{"formula": "trigonal SiO2 (01-11) on a CuInSe2 (110) substrate, lattice match 2", "xc": "r²SCAN+rVV10", "shortest film–substrate distance [Å]": 1.88}